titanium platinum germanide (TiPtGe) [P6_3/mmc, no. 194] by PBEsol (remark: doubtful) → density of states within about 0.2 eV of the Fermi energy 0.698 states/eV per atom
barium nickel tin antimonide (BaNiSnSb) [Cmcm, no. 63] by rMS-RPBEl → density of states within about 0.2 eV of the Fermi energy 0.476 states/eV per atom